Task: estimate the DFT (PBE) result for Sn2STe (space group Pm).
Answer: unit-cell volume 126.9 Å³ and number of formula units Z 1

Q: What does OFR2 give for Zr6GeSb (space group Pm-3)?
A: The unit-cell volume (8 atoms) is 167.2 Å³ and the volume per atom is 20.89 Å³.

Task: estimate the DFT-LDA result for zinc-blende lithium fluoride (space group F-43m).
Answer: unit-cell volume 77.95 Å³ and number of atoms in the cell 8

Task: estimate the PBE+D4 result for Cd2SeTe (space group R3m).
Answer: unit-cell volume (hexagonal axes) 377.9 Å³, number of formula units Z 3 and volume per atom 31.49 Å³

Q: What does OFR2 give for Nb2TaZrN4 (space group P4mm)?
A: The unit-cell volume (Z = 1) is 87.44 Å³.

Task: estimate the AM05 result for cubic magnesium germanide.
Answer: unit-cell volume (Z = 4) 262.6 Å³

Task: estimate the DFT (r2SCAN) result for BAl3PSb3 (space group R3m).
Answer: unit-cell volume (hexagonal axes, Z = 3) 603.6 Å³ and volume per atom 25.15 Å³

Task: estimate the DFT (PBEsol) result for NbNa2NO6 (space group R32).
Answer: unit-cell volume (hexagonal axes) 433.9 Å³ and number of atoms in the cell 30

Task: estimate the DFT (PBEsol) result for In8P3As2Sb3 (space group Pm).
Answer: unit-cell volume 470.7 Å³ and number of formula units Z 1

Q: What does r²SCAN+U+rVV10 give for VSn2O6 (space group P2_1/c)?
A: The unit-cell volume (18 atoms) is 202.1 Å³ and the volume per atom is 11.23 Å³.

Task: estimate the PET-MAD-S 1.6 (machine-learned potential) result for Mo8Si3Ge (space group P422).
Answer: unit-cell volume 174.5 Å³, number of formula units Z 1 and volume per atom 14.55 Å³

Task: estimate the DFT (PBE) result for SnGe (space group P6_3/mmc).
Answer: unit-cell volume 100.6 Å³ and number of atoms in the cell 4

Task: estimate the DFT (PBEsol) result for AlNi2CuTe4 (space group I-4).
Answer: unit-cell volume 391.5 Å³ and number of atoms in the cell 16

Q: What does DFT (PBEsol) give for VWSi4 (space group Cmmm)?
A: The unit-cell volume (Z = 2) is 155.8 Å³.

Q: What does DFT (PBEsol) give for V16InBi15O64 (space group I-4m2)?
A: The unit-cell volume is 2707 Å³ and the number of formula units Z is 2.

Task: estimate the DFT (r2SCAN) result for orthorhombic strontium hafnate (space group Pnma).
Answer: unit-cell volume (20 atoms) 272.8 Å³

Q: What does DFT (r2SCAN) give for GaFe3H (space group Pm-3m)?
A: The unit-cell volume (Z = 1) is 50.70 Å³.

Task: estimate the DFT (r2SCAN) result for Pb2CrO7Te (space group P2_1/c).
Answer: unit-cell volume (44 atoms) 720.3 Å³ and volume per atom 16.37 Å³

Q: What does DFT (PBEsol) give for Au5Zr3 (space group P4/mmm)?
A: The unit-cell volume (Z = 1) is 148.5 Å³.

Q: What does DFT (PBEsol) give for Rb (space group Im-3m)?
A: The unit-cell volume (2 atoms) is 173.1 Å³ and the volume per atom is 86.54 Å³.

Task: estimate the PET-OMat-S (machine-learned potential) result for Pd5Ca (space group P6/mmm).
Answer: unit-cell volume 110.5 Å³ and number of atoms in the cell 6

Task: estimate the r²SCAN-L result for Al5CoZr (space group P4/mmm).
Answer: unit-cell volume (7 atoms) 110.9 Å³

Q: What does CHGNet 0.3.0 (machine-learned potential) give for NbAlO2Se2 (space group Cmmm)?
A: The unit-cell volume is 191.4 Å³ and the number of atoms in the cell is 12.

Task: estimate the DFT (PBEsol) result for Sc3Pd2AlGa3 (space group P-6).
Answer: unit-cell volume (9 atoms) 153.8 Å³